Calculated properties

Q: What does r2SCAN give for MnIr2Ga4 in No. 166?
A: The magnetization M is 0.49 Bohr magnetons per atom.

Q: What does r2SCAN+rVV10 give for Rb2PbPdBr6 in Fm-3m?
A: The magnetization M is 0.00 Bohr magnetons per atom.

Task: estimate the r2SCAN result for Li2MgZn2Sn2S8 in No. 81.
Answer: magnetization M 0.00 Bohr magnetons per atom

Q: What does HSE06 give for the (100) surface plane of U2Ni2Sn in No. 127 (6.7 Å film)?
A: The magnetization M is 0.42 Bohr magnetons per atom.

Task: estimate the r2SCAN+U result for BaGd2CoO5 in No. 71.
Answer: magnetization M 0.00 Bohr magnetons per atom

Task: estimate the rev-vdW-DF2 result for InWN2 in P-6m2.
Answer: magnetization M 0.00 Bohr magnetons per atom

Q: What does r2SCAN give for Fe2Zn3 in No. 139?
A: The magnetization M is 1.03 Bohr magnetons per atom.

Q: What does r2SCAN give for Pu4MoO10 in No. 166?
A: The magnetization M is 0.00 Bohr magnetons per atom.

Task: estimate the r2SCAN result for YMn2B2 in No. 15.
Answer: magnetization M 1.03 Bohr magnetons per atom

Task: estimate the r2SCAN result for HfZr8Co2 in No. 2.
Answer: magnetization M 0.00 Bohr magnetons per atom

Task: estimate the mBEEF result for CrAl3 in No. 139.
Answer: magnetization M 0.00 Bohr magnetons per atom

Q: What does r2SCAN give for HfTa2Ru3 in No. 65?
A: The magnetization M is 0.16 Bohr magnetons per atom.